Simulation summary

1. AgMg2GaS4 (space group Pmn21): derived from HSE06, and from the study of self-trapping (r²SCAN, with the carrier's self-interaction removed), with any spin-orbit correction calculated energy gap, corrected for any spin-orbit coupling, minus the depth of the self-trapped hole (STH) state measured from the VBM 2.94 eV
2. TlSbF6 (space group R-3): derived from HSE06, and from the study of self-trapping (r²SCAN+rVV10, with the carrier's self-interaction removed), with any spin-orbit correction calculated energy gap, corrected for any spin-orbit coupling, minus the depth of the self-trapped hole (STH) state measured from the VBM 2.87 eV